SiTe (R-3m) | rVV10 | volume of the conventional unit cell (hexagonal axes, Z = 6): 321.3 Å³ | volume per atom: 26.78 Å³
baddeleyite (ZrO2) | MACE-MPA-0+D3(BJ) (machine-learned potential) | volume of the conventional unit cell (Z = 4): 145.0 Å³ | volume per atom: 12.08 Å³
Mn2AuZn (P4/mmm, tetragonal) | CHGNet 0.3.0 (machine-learned potential) | volume of the conventional unit cell (Z = 1): 62.98 Å³
Cr3Pd (Pm-3n, cubic) | HSE06 hybrid DFT | volume of the conventional unit cell: 96.57 Å³ | number of formula units Z: 2
ZnMoTeO6 (P21212) | r2SCAN+D4 | volume of the conventional unit cell: 233.5 Å³ | number of formula units Z: 2
Cu2AlGaI8 (C2, monoclinic) | r2SCAN meta-GGA | volume of the conventional unit cell: 909.2 Å³ | number of formula units Z: 2 | volume per atom: 37.88 Å³
CoRu3Si8 (Pm-3m, cubic) | r2SCAN meta-GGA | volume of the conventional unit cell (Z = 1): 172.0 Å³
SrMnF6 (R-3m) | HSE06 hybrid DFT | volume of the conventional unit cell (hexagonal axes): 304.0 Å³ | number of atoms in the cell: 24 | volume per atom: 12.67 Å³